Within AM05, YZn2Ga2 [I4/mmm] is found to have a theoretical VBM–CBM gap of 0.00 eV.
Within PET-OMat-S (machine-learned potential), L12 MnPt3 [Pm-3m] ((110)-plane biaxial strain: -0.8%) is found to have a lowest zone-centre optic mode frequency (negative when imaginary) of 112.2 cm^-1.
The 99Ru Mössbauer resonance in La2RuIrB2N2 [P-4m2] was studied in r²SCAN, where its Ru isomer shift relative to Ru metal equals -0.10 mm/s, its quadrupole coupling eQV_zz at the Ru site equals 0.97 mm/s, its principal component of the electric field gradient at the ruthenium site equals 12.5 ×10²¹ V/m² and its ruthenium electric field gradient (EFG) asymmetry parameter equals 0.00.
Within r2SCAN with spin–orbit coupling, mobile holes (h⁺) in MnAlSi [Pnma] (remark: The undoped crystal's own electrons and holes change the coefficient by 10 μV/K or more up to 10¹⁸ per cm³ at 600 K and up to 10¹⁹ at 900 K, and the second set's often at heavier doping and lower temperature too. Those values, of which some even have their sign reversed, hang on the gap, and on giving electrons and holes the same relaxation time) is found to have a peak τ-scaled power factor σS²/τ at 300 K of 14 ×10¹⁰ W/(m K² s), a peak τ-scaled power factor σS²/τ at 600 K of 27 ×10¹⁰ W/(m K² s) and a peak τ-scaled power factor σS²/τ at 900 K of 47 ×10¹⁰ W/(m K² s).